triclinic NaCmCl4 (space group P-1, triclinic) was studied in r2SCAN+rVV10, where its conventional cell volume (12 atoms) equals 303.6 Å³ and its volume per atom equals 25.30 Å³.

Within LDA, monoclinic SnCaI4 (space group C2/m, monoclinic) is found to have a volume of the conventional unit cell (12 atoms) of 455.1 Å³.

Within r2SCAN, monoclinic CaN6 (space group C2/m, monoclinic) is found to have a unit-cell volume of 213.5 Å³ and a number of formula units Z of 2.

Within r2SCAN+rVV10, Sr2CeS4 (space group Pbam) is found to have a cell volume V of 373.4 Å³ and a number of atoms in the cell of 14.

Within SevenNet-l3i5 (machine-learned potential), trigonal ZnLiCsTe2 (space group P3m1, trigonal) is found to have a cell volume (5 atoms) of 167.4 Å³.

Within r2SCAN+U, GaCrIrO6 (space group P42nm) is found to have a conventional cell volume (Z = 2) of 181.8 Å³ and a volume per atom of 10.10 Å³.

orthorhombic Ag3Cu3Sc4 (space group Amm2, orthorhombic) was studied in SG4, where its volume of the unit cell equals 343.0 Å³, its number of atoms in the cell equals 20 and its volume per atom equals 17.15 Å³.

Within r2SCAN, ZnO (space group R3m) is found to have a cell volume (hexagonal axes) of 212.5 Å³, a number of formula units Z of 9 and a volume per atom of 11.80 Å³.

orthorhombic Ag6Y5Sr (space group Cmmm, orthorhombic) was studied in r2SCAN, where its volume of the unit cell (Z = 2) equals 589.7 Å³.

tetragonal SnPbBa2H8 (space group P4mm, tetragonal) was studied in PET-MAD-S 1.6+D3(BJ) (machine-learned potential), where its unit cell volume (Z = 1) equals 184.0 Å³ and its volume per atom equals 15.33 Å³.

Within PBEsol, WC-type NbN is found to have a unit cell volume of 21.28 Å³, a number of formula units Z of 1 and a volume per atom of 10.64 Å³.

orthorhombic Pt7Pr5Sr2 (space group Cmcm, orthorhombic) was studied in r2SCAN+rVV10, where its volume of the conventional unit cell (Z = 4) equals 1380 Å³.

Within r2SCAN, tetragonal Cu3Ti2Mg (space group P4/mmm, tetragonal) is found to have a conventional cell volume (6 atoms) of 87.95 Å³ and a volume per atom of 14.66 Å³.

Within r2SCAN, Co2Cu5Ni5 (space group C2/m) is found to have a unit-cell volume of 262.9 Å³ and a number of formula units Z of 2.

orthorhombic HgSnPbTe3 (space group Imm2, orthorhombic) was studied in r2SCAN, where its cell volume (Z = 2) equals 381.0 Å³.

Within PET-OMAD-S (machine-learned potential), BaS3 (space group Aea2) is found to have a conventional cell volume (Z = 4) of 438.0 Å³ and a volume per atom of 27.38 Å³.

Within PBEsol, orthorhombic In2Sc3N5 (space group Immm, orthorhombic) is found to have a volume of the conventional unit cell (20 atoms) of 233.9 Å³.

B1 PbTe was studied in r2SCAN, where its unit cell volume equals 279.1 Å³ and its number of atoms in the cell equals 8.

monoclinic BeMg3H4F4 (space group C2, monoclinic) was studied in PBEsol, where its unit cell volume equals 451.8 Å³ and its number of atoms in the cell equals 24.

HgPb3STe3 (space group R3m) was studied in LDA, where its unit cell volume (hexagonal axes, Z = 3) equals 914.7 Å³.

trigonal B3N2P (space group P3m1, trigonal) was studied in MACE-MPA-0 (machine-learned potential), where its conventional cell volume equals 46.28 Å³ and its number of formula units Z equals 1.

Within AM05, tetragonal GaAlAu2S4 (space group I-4, tetragonal) is found to have a cell volume V (16 atoms) of 330.3 Å³ and a volume per atom of 20.65 Å³.

Within r2SCAN, tetragonal Co2B (space group I4/mcm, tetragonal) is found to have a cell volume V (12 atoms) of 103.1 Å³ and a volume per atom of 8.593 Å³.

hexagonal NbTaC2 (space group P6_3/mmc, hexagonal) was studied in PBEsol, where its unit-cell volume equals 87.60 Å³ and its number of formula units Z equals 2.